DFT results

According to PBE+U, Mn3Sn3GeO8 (space group P1) has a magnetic moment of 0.00 μB/formula unit. At the PBE level, Ru8Fe4B (space group Fd-3m) shows a magnetic moment of 0.36 μB/formula unit. According to r2SCAN+rVV10, LaSiI (space group P-3m1) has a magnetic moment of 0.00 μB/formula unit. According to r2SCAN, CeTaC2 (space group R-3m) has a magnetic moment of 0.00 μB/formula unit.